Calculated properties

At the r2SCAN meta-GGA level, orthorhombic MgNiSn2 in Cmmm, orthorhombic shows a hull distance of 87 meV/atom, a cohesive energy of the solid of 3.34 eV/atom, a DOS at the Fermi level of 0.32 per eV per atom, a bare electronic specific heat coefficient γ of 3.00 mJ/(mol K²), a crystal density of 6.29 g/cm3 and a DFT+SOC formation energy of -0.118 eV/atom.
At the r2SCAN meta-GGA level, orthorhombic AuAl in Pnma, orthorhombic shows a hull distance of 5 meV/atom, a cohesive energy of the solid of 3.91 eV/atom, a DOS at the Fermi level of 0.23 per eV per atom, a bare electronic specific heat coefficient γ of 1.10 mJ/(mol K²), a crystal density of 10.77 g/cm3 and a DFT+SOC formation energy of -0.436 eV/atom. As measured, AuAl (phase not stated) has a formation enthalpy of -77.4 kJ/mol (assumed ordered). As measured, AuAl (distorted MnP (B31) type, P21/m) has a density of 11 g/cm³ (X-ray density, Guinier X-ray diffraction).
According to r2SCAN meta-GGA, ZrCoRhSi2 in I-4m2 has a hull distance of 20 meV/atom, a cohesive energy of the solid of 5.92 eV/atom, a DOS at the Fermi level of 0.37 per eV per atom, a bare electronic specific heat coefficient γ of 4.30 mJ/(mol K²) and a crystal density of 7.15 g/cm3.
At the r2SCAN meta-GGA level, Sc4AgZn5 in P4/mmm shows a hull distance of 59 meV/atom, a cohesive energy of the solid of 2.96 eV/atom, a DOS at the Fermi level of 0.60 per eV per atom, a bare electronic specific heat coefficient γ of 14.0 mJ/(mol K²) and a crystal density of 5.73 g/cm3.
According to r2SCAN meta-GGA, orthorhombic YHfPt in Pnma, orthorhombic has a hull distance of 0.0 meV/atom, a cohesive energy of the solid of 6.36 eV/atom, a DOS at the Fermi level of 0.69 per eV per atom, a bare electronic specific heat coefficient γ of 4.89 mJ/(mol K²), a crystal density of 11.34 g/cm3 and a DFT+SOC formation energy of -0.987 eV/atom.
At the r2SCAN meta-GGA level, orthorhombic CePd2Ga in Pnma, orthorhombic shows a hull distance of 0.0 meV/atom, a cohesive energy of the solid of 4.61 eV/atom, a DOS at the Fermi level of 0.67 per eV per atom, a bare electronic specific heat coefficient γ of 6.36 mJ/(mol K²) and a crystal density of 9.07 g/cm3. Experiment gives it a Sommerfeld coefficient of 63.2 mJ/(mol K²) (YPd2Si type, single crystal, in the antiferromagnetic state).
At the r2SCAN meta-GGA level, SrCa3Sn12 in P4/mmm shows a hull distance of 61 meV/atom, a cohesive energy of the solid of 3.31 eV/atom, a DOS at the Fermi level of 0.25 per eV per atom, a bare electronic specific heat coefficient γ of 9.6 mJ/(mol K²), a crystal density of 6.26 g/cm3 and a DFT+SOC formation energy of -0.360 eV/atom.
At the r2SCAN meta-GGA level, δ-Ga in R-3m, rhombohedral shows a hull distance of 92 meV/atom, a cohesive energy of the solid of 2.75 eV/atom, a DOS at the Fermi level of 0.34 per eV per atom, a bare electronic specific heat coefficient γ of 0.80 mJ/(mol K²) and a crystal density of 6.37 g/cm3. Experiment gives it a density of 6.21 g/cm³ (δ, 253.75 K, at the melting point). Experiment gives Ga (Cmce) a cohesive energy of 66 kcal/mol, or 2.86 eV per atom (298 K) and a Sommerfeld coefficient of 0.628 mJ/(mol K²) (rough value, low-temperature heat capacity).